Calculated properties

rhombohedral Gd2NaCF3 [R3m] | PBE | theoretical density 6.09 g/cm^3 | E_hull (compound itself excluded from the hull) 50 meV per atom | crystal binding energy relative to isolated atoms 5.23 eV atom⁻¹
tetragonal Pb3Lu [I4/mmm] | r2SCAN | theoretical density 11.72 g/cm^3 | E_hull (compound itself excluded from the hull) 37 meV per atom | crystal binding energy relative to isolated atoms 3.42 eV atom⁻¹ | DOS at the Fermi level 0.38 per eV per atom
hexagonal BiAcBr6 [P-6] | r²SCAN+rVV10 | theoretical density 6.03 g/cm^3 | E_hull (compound itself excluded from the hull) 45 meV per atom | crystal binding energy relative to isolated atoms 3.47 eV atom⁻¹
Sr2Cr2N5 [C2/c] | r2SCAN | theoretical density 4.48 g/cm^3 | E_hull (compound itself excluded from the hull) 34 meV per atom | crystal binding energy relative to isolated atoms 4.72 eV atom⁻¹ | DOS at the Fermi level 0.30 per eV per atom
monoclinic ReCs2Cl2F4 [C2/m] | r²SCAN+rVV10 | theoretical density 4.94 g/cm^3 | E_hull (compound itself excluded from the hull) 49 meV per atom | crystal binding energy relative to isolated atoms 4.16 eV atom⁻¹
rhombohedral CrFeO3 [R-3] | r2SCAN | theoretical density 5.28 g/cm^3 | E_hull (compound itself excluded from the hull) 19 meV per atom | crystal binding energy relative to isolated atoms 5.38 eV atom⁻¹; vs experiment: CrFeO3 (R-3c): density = 5 g/cm³
rhombohedral Ir3K2Te6 [R-3] | r²SCAN+rVV10 | theoretical density 7.22 g/cm^3 | crystal binding energy relative to isolated atoms 4.13 eV atom⁻¹ | DOS at the Fermi level 0.73 per eV per atom
tetragonal NiFe6As [I4/mmm] | r2SCAN | theoretical density 8.04 g/cm^3 | crystal binding energy relative to isolated atoms 4.45 eV atom⁻¹ | DOS at the Fermi level 0.576 per eV per atom